DFT results

With r²SCAN+rVV10, we obtain for TlRhO$_2$(OH)$_2$ in Pm, #6 a volume of the unit cell (8 atoms) of 84.88 Å³ and a volume per atom of 10.61 Å³.
Calculations on PtAl in P4/mmm with EAM (force field) (remark: doubtful: it relaxed to a cell whose proportions differ from the given one's by over 8%) yield a volume of the unit cell of 31.22 Å³, a number of atoms in the cell of 2 and a volume per atom of 15.61 Å³.
Calculations on SrAg$_4$ in I4/mmm, #139 with HSE06 yield a volume of the unit cell (10 atoms) of 230.6 Å³.
Calculations on Ti$_2$Co$_4$Ga$_3$ in P-3m1, #164 with r2SCAN yield a volume of the unit cell of 115.3 Å³ and a number of formula units Z of 1.